monoclinic GeSi5 (C2/m, monoclinic) was studied in optB88-vdW, where its cell volume (24 atoms) equals 502.5 Å³.

Within r2SCAN+D3(BJ), ZrNBr (Pmmn) is found to have a cell volume V of 128.9 Å³, a number of formula units Z of 2 and a volume per atom of 21.49 Å³.

Within r²SCAN, RuO(SO4) (C2/c) is found to have a volume of the unit cell of 336.3 Å³ and a number of formula units Z of 4.

Na2CuSnCl6 (R3) was studied in PET-OMat-S (machine-learned potential), where its volume of the unit cell (hexagonal axes, 30 atoms) equals 742.4 Å³.

tetragonal Al2BaTe4 (P4/nbm, tetragonal) was studied in r2SCAN+rVV10, where its unit cell volume equals 490.6 Å³, its number of formula units Z equals 2 and its volume per atom equals 35.04 Å³.

orthorhombic AuCaNSr (Cmcm, orthorhombic) was studied in r²SCAN, where its volume of the unit cell equals 346.7 Å³ and its number of formula units Z equals 4.

monoclinic GeNiO3 (C2/c, monoclinic) was studied in r2SCAN+U, where its conventional cell volume (Z = 8) equals 428.8 Å³.

Within r²SCAN, hexagonal CSn3Zr5 (P63/mcm, hexagonal) is found to have a unit cell volume of 364.3 Å³ and a number of formula units Z of 2.

Within GGA-PBE, vacancy-ordered double perovskite Rb2HfCl6 (Fm-3m) is found to have a cell volume (36 atoms) of 1141 Å³.

orthorhombic AsCsIrPtSi (Imm2, orthorhombic) was studied in GGA-PBEsol, where its cell volume equals 233.2 Å³ and its number of formula units Z equals 2.

AgInI4 (P2/m) was studied in PBE+D3(BJ), where its unit-cell volume (Z = 1) equals 208.0 Å³.

orthorhombic Zn(OH)2·H2O (Pna21, orthorhombic) was studied in r2SCAN+rVV10, where its unit cell volume equals 257.9 Å³ and its number of formula units Z equals 4.

orthorhombic NiRh2Y3 (Cmcm, orthorhombic) was studied in r²SCAN, where its volume of the conventional unit cell equals 499.9 Å³ and its number of atoms in the cell equals 24.

tetragonal GeRuTa (P4/nmm, tetragonal) was studied in GGA-PBE, where its volume of the unit cell (Z = 2) equals 97.35 Å³.

Within PET-MAD-S 1.6 (machine-learned potential), orthorhombic Al5InSb6 (Pmm2, orthorhombic) is found to have a unit cell volume of 364.4 Å³, a number of formula units Z of 1 and a volume per atom of 30.37 Å³.

trigonal AlF4H2NaYb (P321, trigonal) was studied in r²SCAN, where its unit cell volume equals 345.1 Å³ and its number of formula units Z equals 3.

tetragonal Be2Bi2Na (I4/mmm, tetragonal) was studied in r²SCAN, where its cell volume (Z = 2) equals 233.8 Å³.

Within r²SCAN, tetragonal MnMoPt6 (P4/mmm, tetragonal) is found to have a unit cell volume (Z = 1) of 121.3 Å³.

Within r²SCAN, rhombohedral CoCrF6 (R-3, rhombohedral) is found to have a unit cell volume (hexagonal axes) of 278.3 Å³ and a number of formula units Z of 3.

Rb2GeClBr3 (Immm) was studied in rev-vdW-DF2, where its cell volume (14 atoms) equals 495.0 Å³.

monoclinic C14H18Au2Cl4N2 (C2/m, monoclinic) was studied in PET-OMat-S+D3(BJ) (machine-learned potential), where its unit-cell volume (80 atoms) equals 896.7 Å³ and its volume per atom equals 11.21 Å³.

tetragonal As2BaCuLi (P4/nmm, tetragonal) was studied in SevenNet-0 (machine-learned potential), where its volume of the unit cell equals 212.2 Å³ and its number of formula units Z equals 2.

rhombohedral ClHSTi (R3m, rhombohedral) was studied in rVV10, where its unit-cell volume (hexagonal axes) equals 180.3 Å³ and its number of formula units Z equals 3.

Within GGA-PBEsol, trigonal C5GeSi5Sn (P3m1, trigonal) is found to have a cell volume V (12 atoms) of 150.2 Å³.

monoclinic Nb2PdSe6 (C2/m, monoclinic) was studied in r2SCAN+rVV10, where its unit-cell volume (18 atoms) equals 399.8 Å³.

Within r²SCAN, diamond cubic Sn is found to have a unit-cell volume (8 atoms) of 283.1 Å³ and a volume per atom of 35.39 Å³.

Within PET-OMat-S (machine-learned potential), tetragonal AlCo5Ir4Pt2 (I4/mmm, tetragonal) is found to have a unit cell volume (24 atoms) of 314.2 Å³.

orthorhombic Cu2VW (Ibam, orthorhombic) was studied in r²SCAN, where its unit-cell volume equals 1678 Å³, its number of atoms in the cell equals 128 and its volume per atom equals 13.11 Å³.

Within PET-OMat-S (machine-learned potential), trigonal BrCa2H3 (P-3m1, trigonal) is found to have a volume of the unit cell of 91.55 Å³ and a number of atoms in the cell of 6.

Within MACE-MPA-0 (machine-learned potential), tetragonal CRuY2Zn (P4/mmm, tetragonal) is found to have a unit cell volume of 97.13 Å³ and a number of atoms in the cell of 5.

Within PET-OMat-S (machine-learned potential), rhombohedral Au3KNa2PSb (R3m, rhombohedral) is found to have a unit-cell volume (hexagonal axes) of 618.3 Å³ and a number of formula units Z of 3.

Within GGA-PBEsol, rhombohedral Ga5P3Sb2 (R3m, rhombohedral) is found to have a unit-cell volume (hexagonal axes) of 699.8 Å³ and a number of formula units Z of 3.